Calculations on PbTiO₃ [P4mm] with PBEsol (remark: doubtful) yield a c of 4.180 Å. As measured, it has a = 3.897, c = 4.144 Å (tetragonal).